Simulation summary

compound & symmetry & functional & result \\
\hline
Nb₂Zr₆O₁₇ & C2, No. 5 & r2SCAN meta-GGA & conventional cell volume (Z = 4) 1080 Å³ \\
Ga₂PdMgSr & Imm2, No. 44 & r2SCAN meta-GGA & volume of the conventional unit cell 214.6 Å³; number of formula units Z 2; volume per atom 21.46 Å³ \\
FeInIrO6 & P-31c & r2SCAN+U & volume of the unit cell (Z = 2) 201.4 Å³ \\
rocksalt SrSe & - & DFT (PBEsol) & conventional cell volume 239.0 Å³; number of atoms in the cell 8 \\